DFT results

Within r2SCAN+U, cubic ordered K0.25Li0.75MnF3 (Im-3) is found to have a potassium 3p occupation number per atom of 6.0, a DOS-weighted average of E − E_VBM over occupied K 3p states of -12.19 eV, a manganese 3d occupation number per atom of 5.1, a DOS-weighted average of E − E_VBM over occupied Mn 3d states of -1.56 eV, a fluorine 2p occupation number per atom of 5.8 and a DOS-weighted average of E − E_VBM over occupied F 2p states of -4.16 eV. Within r2SCAN, orthorhombic TbFe5P3 (Pnma) is found to have a terbium 5d occupation number per atom of 2.6, a centroid of the occupied Tb 5d PDOS (EF = 0) of -3.72 eV, an iron 3d occupation number per atom of 6.8, a centroid of the occupied Fe 3d PDOS (EF = 0) of -3.03 eV, a phosphorus 3p occupation number per atom of 3.9 and a centroid of the occupied P 3p PDOS (EF = 0) of -5.11 eV.